{"compound": "Hf3Mn8Al", "space_group": "#156", "method": "r2SCAN meta-GGA", "unit-cell volume [Å³]": 182.8, "number of formula units Z": 1}